Cd2MnPuO6 (cadmium manganese plutonium oxide) in R-3, No. 148 | r²SCAN+U | effective mass of electrons in the (001) plane: 1.6 m0 | electron effective mass along c: 3.5 m0
Fe-Pd-Pt compound FePd4Pt3 in Pmmn, No. 59 | r2SCAN meta-GGA | PDOS(EF) of iron 3d orbitals per eV per atom of Fe: 0.51 | PDOS(EF) of palladium 4d orbitals per eV per atom of Pd: 0.66 | PDOS(EF) of platinum 5d orbitals per eV per atom of Pt: 0.82